1. La3Ni7Ru2 in R-3m: DFT-r2SCAN (remark: metallic, and in good metals electrons carry most of the heat) longitudinal sound velocity vL 4.54 km/s, transverse wave speed cT 2.18 km/s, vm 2.46 km/s, Debye temperature 293 K, minimum lattice thermal conductivity 0.80 W m-1 K-1